According to r²SCAN, Sr2Zn5Al5 (Pmmm) has a unit cell volume (12 atoms) of 231.2 Å³. At the MACE-MPA-0 (machine-learned potential) level, MoSb (#187) shows a cell volume of 39.03 Å³ and a number of formula units Z of 1. At the r²SCAN level, HfSiC2 (P63mc) shows a unit-cell volume of 104.9 Å³ and a number of formula units Z of 2. At the GGA-PBE level, KLi3Bi (P-3m1) shows a cell volume V of 316.1 Å³ and a number of formula units Z of 2. According to GGA-PBEsol, TiPbO<sub>2</sub>S (#123) has a unit cell volume (Z = 1) of 75.58 Å³ and a volume per atom of 15.12 Å³. According to PET-OMat-S+D3(BJ) (machine-learned potential), SnK<sub>2</sub>Cl<sub>2</sub>I<sub>4</sub> (#12) has a volume of the unit cell of 649.7 Å³, a number of formula units Z of 2 and a volume per atom of 36.10 Å³. At the HSE06 level, GeSi3 (P-6m2) shows a cell volume of 165.8 Å³ and a number of formula units Z of 2. According to r²SCAN, Sc<sub>2</sub>AsSb (#166) has a unit cell volume (hexagonal axes) of 275.4 Å³ and a number of formula units Z of 3. According to r²SCAN, CrCoGa4 (P4/mmm) has a volume of the unit cell of 89.94 Å³ and a number of atoms in the cell of 6. At the r2SCAN+rVV10 level, Ba5In2O2 (C2/m) shows a volume of the unit cell of 615.1 Å³ and a number of formula units Z of 2. According to PBE+D3(BJ), t-Se has a volume of the unit cell (3 atoms) of 73.32 Å³. At the MS2 level, Al<sub>2</sub>GaP<sub>2</sub>As (#156) shows a conventional cell volume of 127.9 Å³ and a number of atoms in the cell of 6. According to PET-OMat-S (machine-learned potential), Li2MnSnSe4 (#82) has a volume of the unit cell (16 atoms) of 417.2 Å³ and a volume per atom of 26.07 Å³. At the PET-OMat-S+D3(BJ) (machine-learned potential) level, Tl<sub>2</sub>Te<sub>5</sub> (#87) shows a unit-cell volume (Z = 2) of 472.2 Å³ and a volume per atom of 33.73 Å³. According to r2SCAN+D3(BJ), Sb<sub>8</sub>Te<sub>5</sub>S<sub>7</sub> (#6) has a volume of the unit cell of 581.9 Å³ and a number of formula units Z of 1. According to HSE06, Cr2B (I4/mcm) has a volume of the unit cell (12 atoms) of 108.6 Å³.